{"formula": "MnNi7", "sg": "#225", "xc": "Meep, on r2SCAN", "contrast of the mask's dense lines [%]": 93.2, "mask's difference in best focus between two pitches [nm]": 14.1}